Calculated properties

With DFT (PBEsol), we obtain for orthorhombic CuGeO3 a dominant hopping parameter t for the frontier d bands of 0.204 eV, a spread in frontier d-orbital energies εd of 0.00 eV, a frontier d-band width of 1.16 eV and a number of dimensions spanned by the strong hopping paths of 1.